DFT results

When Mn5Ga2Ge (space group I-4m2) (+1% biaxial strain in the (001) plane) is calculated with MACE-MPA-0 (machine-learned potential) (remark: not the ground state), the ΔE vs. the undeformed cell is 0.848 meV/atom and the mean in-plane stress (negative in compression) is 1.017 GPa.
We ran rev-vdW-DF2 on PbBi2S4 (space group R-3m) (-1% biaxial strain in the (0001) plane) and found that its ΔE vs. the undeformed cell is 1.583 meV/atom and its mean in-plane stress (negative in compression) is -0.933 GPa.
We ran PBEsol on TiCoPtAl (space group F-43m) (+2.4% uniaxial strain along [001], other dimensions held) (remark: doubtful) and found that its ΔE vs. the undeformed cell is 3.791 meV/atom.
We ran PBEsol on Ti2InC (space group P63/mmc) (+3.6% biaxial strain in the (10-10) plane, other dimensions held) (remark: doubtful: two programs disagree under PBEsol) and found that its ΔE vs. the undeformed cell is 36.65 meV/atom.
When Pb7S3Se3Te (space group R3m) (-1% biaxial strain in the (0001) plane) is calculated with SevenNet-0 (machine-learned potential), the ΔE vs. the undeformed cell is 0.975 meV/atom and the mean in-plane stress (negative in compression) is -0.533 GPa.
We ran PBEsol on RuInO4 (space group P21/c) (+3% biaxial strain in the (001) plane, other dimensions held) (remark: doubtful) and found that its ΔE vs. the undeformed cell is 22.92 meV/atom and its mean in-plane stress (negative in compression) is 10.35 GPa.
We ran PET-OMat-S (machine-learned potential) on Fe5CoPd2Ni2 (space group P4/mmm) (-2% biaxial strain in the (001) plane) and found that its ΔE vs. the undeformed cell is 2.391 meV/atom and its mean in-plane stress (negative in compression) is -2.315 GPa.
When Hg$_2$ZnSeTe$_2$ (space group Imm2, No. 44) (-2.4% axial strain in the [100] direction) is calculated with r²SCAN+D3(BJ)+SOC, the ΔE vs. the undeformed cell is 2.671 meV/atom and the uniaxial stress (tension positive) is -1.186 GPa.
When Mg$_2$PN$_3$ (space group Cmc2$_1$, No. 36) (uniaxially strained by +1% along [001], zero transverse strain) is calculated with SCAN+rVV10, the ΔE vs. the undeformed cell is 0.570 meV/atom and the uniaxial stress (tension positive) is 2.124 GPa.
We ran Tersoff (force field) on 27H-silicon carbide ((0001) plane strained biaxially by +0.5%) and found that its ΔE vs. the undeformed cell is 0.901 meV/atom and its mean in-plane stress (negative in compression) is 2.928 GPa.
We ran SCAN on Si (space group Ia-3) (-2.4% biaxial strain in the (001) plane, other dimensions held) and found that its ΔE vs. the undeformed cell is 16.62 meV/atom and its mean in-plane stress (negative in compression) is -6.126 GPa.
We ran r²SCAN on In$_4$PAsSb$_2$ (space group Pmm2, No. 25) ((001) plane strained biaxially by -0.5%) and found that its ΔE vs. the undeformed cell is 0.363 meV/atom and its mean in-plane stress (negative in compression) is -0.372 GPa.
We ran PET-OMAD-S (machine-learned potential) on BaPdZn$_2$ (space group R$\bar{3}$m, No. 166) ((0001) plane strained biaxially by +1.2%) and found that its ΔE vs. the undeformed cell is 3.330 meV/atom and its mean in-plane stress (negative in compression) is 1.855 GPa.
When magnesium boron nitride (Mg$_3$BN$_3$) (space group P6$_3$/mmc, No. 194) ((0001) plane strained biaxially by +0.75%) is calculated with rVV10, the ΔE vs. the undeformed cell is 0.917 meV/atom and the mean in-plane stress (negative in compression) is 1.523 GPa.
When LaLuV$_2$O$_8$ (space group I$\bar{4}$m2, No. 119) ((100) plane strained biaxially by -0.8%) is calculated with MACE-MPA-0 (machine-learned potential), the ΔE vs. the undeformed cell is 1.708 meV/atom and the mean in-plane stress (negative in compression) is -2.422 GPa.
We ran PBEsol on zinc blende beryllium sulphide (space group F$\bar{4}$3m, No. 216) (under biaxial strain of +3% in the (001) plane, other dimensions fixed) and found that its ΔE vs. the undeformed cell is 16.01 meV/atom and its mean in-plane stress (negative in compression) is 6.024 GPa.
We ran PET-OMat-S (machine-learned potential) on Fe$_3$Sn (space group P6$_3$/mmc, No. 194) ((10$\bar{1}$0) plane strained biaxially by +1%) and found that its ΔE vs. the undeformed cell is 1.763 meV/atom and its mean in-plane stress (negative in compression) is 1.970 GPa.
We ran LDA on ScGaZnO4 (space group R3m) (+1.5% biaxial strain in the (0001) plane) and found that its ΔE vs. the undeformed cell is 4.746 meV/atom and its mean in-plane stress (negative in compression) is 4.462 GPa.
When BaSiN$_2$ (space group I$\bar{4}$2d, No. 122) (under biaxial strain of +2.4% in the (110) plane, other dimensions fixed) is calculated with r²SCAN, the ΔE vs. the undeformed cell is 15.14 meV/atom and the mean in-plane stress (negative in compression) is 6.657 GPa.
When YRhIn2 (space group Cmcm) (+1.6% biaxial strain in the (100) plane, other dimensions held) is calculated with CHGNet 0.3.0 (machine-learned potential), the ΔE vs. the undeformed cell is 5.005 meV/atom and the mean in-plane stress (negative in compression) is 2.098 GPa.
When SnGeSi$_4$ (space group I$\bar{4}$m2, No. 119) ((001) plane strained biaxially by -1.5%) is calculated with LDA, the ΔE vs. the undeformed cell is 4.695 meV/atom and the mean in-plane stress (negative in compression) is -2.260 GPa.
When scheelite-type barium molybdate ((001) plane strained biaxially by +0.75%) is calculated with PBEsol, the ΔE vs. the undeformed cell is 0.593 meV/atom and the mean in-plane stress (negative in compression) is 0.767 GPa.
We ran SevenNet-0+D3(BJ) (machine-learned potential) on Ga$_4$PAsSb$_2$ (space group Pmm2, No. 25) (-1.5% axial strain in the [010] direction) and found that its ΔE vs. the undeformed cell is 0.924 meV/atom and its uniaxial stress (tension positive) is -0.821 GPa.
When barium tetragermanate (BaGe$_4$O$_9$) (space group P321, No. 150) ((11$\bar{2}$0) plane strained biaxially by +1.6%) is calculated with MACE-MPA-0 (machine-learned potential), the ΔE vs. the undeformed cell is 3.500 meV/atom and the mean in-plane stress (negative in compression) is 2.510 GPa.
We ran GFN1-xTB (tight binding) on Ga$_2$AlAs$_3$ (space group I$\bar{4}$m2, No. 119) ((001) plane strained biaxially by -1%) and found that its ΔE vs. the undeformed cell is 1.213 meV/atom and its mean in-plane stress (negative in compression) is -0.846 GPa.
We ran SevenNet-l3i5 (machine-learned potential) on GaB$_4$As$_3$PSb (space group P1, No. 1) (-2.4% axial strain in the [100] direction) and found that its ΔE vs. the undeformed cell is 3.219 meV/atom and its uniaxial stress (tension positive) is -2.757 GPa.
When ZnAl2O4 spinel (space group Fd-3m) (+0.5% uniaxial strain along [110]) is calculated with rigid-ion Morse (force field), the ΔE vs. the undeformed cell is 0.175 meV/atom and the uniaxial stress (tension positive) is 1.189 GPa.
When alpha-cristobalite silicon dioxide (space group P4$_1$2$_1$2, No. 92) (under biaxial strain of +1% in the (001) plane, other dimensions fixed) is calculated with Tersoff (force field), the ΔE vs. the undeformed cell is 1.167 meV/atom and the mean in-plane stress (negative in compression) is 1.228 GPa.
We ran rVV10 on XeC$_2$O$_4$F$_2$ (space group C2/m, No. 12) ((100) plane strained biaxially by -4.5%) and found that its ΔE vs. the undeformed cell is 3.285 meV/atom and its mean in-plane stress (negative in compression) is -0.721 GPa.
When Mg$_2$Cd$_3$Se$_5$ (space group I$\bar{4}$m2, No. 119) ((001) plane strained biaxially by -0.5%) is calculated with r²SCAN, the ΔE vs. the undeformed cell is 0.186 meV/atom and the mean in-plane stress (negative in compression) is -0.219 GPa.
We ran SOGGA11 on delafossite copper gallium oxide (applied [1$\bar{1}$00]–[0001] shear of +2.25%) and found that its ΔE vs. the undeformed cell is 0.668 meV/atom and its tangential stress is 0.776 GPa.
When Hf$_2$Zr$_2$S$_3$Se$_5$ (space group P3m1, No. 156) ((0001) plane strained biaxially by +1.5%) is calculated with r²SCAN+D3(BJ), the ΔE vs. the undeformed cell is 5.100 meV/atom and the mean in-plane stress (negative in compression) is 2.186 GPa.